Crystal	Space group	Case	Theory	Result
Rh2Pt7	Fmmm	-	HISS	density of states within about 0.2 eV of the Fermi level 1.041 states/eV per atom
MoO3	P4/nmm	-	DFT (r2SCAN)	gap slope with pressure 5.9 meV/GPa; theoretical gap slope with log volume -0.47 eV; theoretical least direct gap slope with log volume -0.47 eV; hydrostatic bulk modulus 79.5 GPa
AlNi4Fe3	I4/mmm	-	PBEsol+DMFT at 600 K with a fixed double counting, paramagnetic	paramagnet's gap by DMFT 0.0 eV; largest instantaneous local moment along one axis by DMFT 2.64 μB; paramagnet's largest lasting local moment along one axis by DMFT 2.33 μB
SrP15(1-10)	P-1	P-terminated, with 2 P (out of 5 P), 2 P, P, 3 P (out of 5 P) and 3 P beneath	r2SCAN+rVV10	surface energy 0.4 J/m²